Compound, Symmetry, Functional, Result
Mg4Rh5Zn, #123, PET-OMAD-S (machine-learned potential), cell volume 143.1 Å³; number of formula units Z 1; volume per atom 14.31 Å³
wurtzite-derived Zn2PN3, -, SevenNet-0+D3(BJ) (machine-learned potential), cell volume (24 atoms) 252.3 Å³
2H delafossite CuInO2, -, LDA, cell volume 107.6 Å³; number of atoms in the cell 8
Al2AsSb, #115, PBEsol, cell volume (4 atoms) 104.0 Å³; volume per atom 26.01 Å³
W2Mo3C5, #187, r2SCAN+rVV10, cell volume 103.3 Å³; number of formula units Z 1
ZrNb2MoB4, #12, SevenNet-l3i5 (machine-learned potential), cell volume 203.8 Å³; number of atoms in the cell 16
CeAlSi, I41md, PBE, cell volume 258.5 Å³; number of formula units Z 4
LaIr2, #227, optB88-vdW, cell volume (24 atoms) 464.6 Å³; volume per atom 19.36 Å³
SnF2, #92, SevenNet-0 (machine-learned potential), cell volume 231.6 Å³; number of formula units Z 4
BrI, #63, HSE06+D3, cell volume 336.4 Å³; number of atoms in the cell 8
Sc2SbSe, #123, r2SCAN, cell volume (Z = 1) 92.31 Å³
ScCuSi, #194, r2SCAN, cell volume 95.22 Å³; number of formula units Z 2; volume per atom 15.87 Å³